Calculated properties

At the r2SCAN meta-GGA level, rhombohedral Cu2 Ga2 Sc2 Y1 (R-3m) shows a V_zz(Y) of -4.66 ×10²¹ V/m², a η of the EFG at Y of 0.00, a V_zz(Sc) of 1.31 ×10²¹ V/m², a η of the EFG at Sc of 0.00, an unsigned quadrupole coupling constant (QCC) of Sc of 6.98 MHz and a maximum scandium nuclear quadrupole resonance (NQR) frequency of 1.50 MHz.
At the r2SCAN meta-GGA level, orthorhombic Hf1 Mg1 O3 (Cmcm) shows a V_zz(Hf) of 14.8 ×10²¹ V/m², a η of the EFG at Hf of 0.42, an unsigned quadrupole coupling constant (QCC) of Hf of 1209 MHz and a maximum hafnium nuclear quadrupole resonance (NQR) frequency of 254 MHz.
According to r²SCAN+rVV10, triclinic C15H14N2OSe (P-1) has a V_zz(O) of 17.2 ×10²¹ V/m², a η of the EFG at O of 0.72, an unsigned quadrupole coupling constant (QCC) of O of 10.6 MHz, a maximum oxygen nuclear quadrupole resonance (NQR) frequency of 2.95 MHz, a V_zz(Se) of 56.0 ×10²¹ V/m² and a η of the EFG at Se of 0.33.
According to r²SCAN+U, trigonal As1 Mn1 O6 V1 (P-31c) has a V_zz(O) of 7.05 ×10²¹ V/m², a η of the EFG at O of 0.84, an unsigned quadrupole coupling constant (QCC) of O of 4.36 MHz and a maximum oxygen nuclear quadrupole resonance (NQR) frequency of 1.18 MHz.
According to r²SCAN+rVV10, monoclinic Hg3 I8 Rb2 (Cm) has a V_zz(Rb) of 2.53 ×10²¹ V/m², a η of the EFG at Rb of 0.44, an unsigned quadrupole coupling constant (QCC) of Rb of 8.18 MHz and a maximum rubidium nuclear quadrupole resonance (NQR) frequency of 4.22 MHz.
At the r2SCAN meta-GGA level, orthorhombic Ga2 Rh1 Sc1 (Cmcm) shows a V_zz(Sc) of -2.99 ×10²¹ V/m², a η of the EFG at Sc of 0.71, an unsigned quadrupole coupling constant (QCC) of Sc of 15.9 MHz, a maximum scandium nuclear quadrupole resonance (NQR) frequency of 3.23 MHz, a V_zz(Rh) of 4.00 ×10²¹ V/m² and a η of the EFG at Rh of 0.96.
At the r2SCAN meta-GGA level, monoclinic Cs3 K2 Np1 O6 (C2/m) shows a V_zz(K) of 3.59 ×10²¹ V/m², a η of the EFG at K of 0.17, an unsigned quadrupole coupling constant (QCC) of K of 5.23 MHz, a maximum potassium nuclear quadrupole resonance (NQR) frequency of 2.63 MHz, a V_zz(Np) of -4.27 ×10²¹ V/m² and a η of the EFG at Np of 0.33.
According to r2SCAN meta-GGA, calcite-type ScBO3 (R-3c) has a V_zz(Sc) of -1.90 ×10²¹ V/m², a η of the EFG at Sc of 0.00, an unsigned quadrupole coupling constant (QCC) of Sc of 10.1 MHz, a maximum scandium nuclear quadrupole resonance (NQR) frequency of 2.17 MHz, a V_zz(B) of 2.77 ×10²¹ V/m² and a η of the EFG at B of 0.00.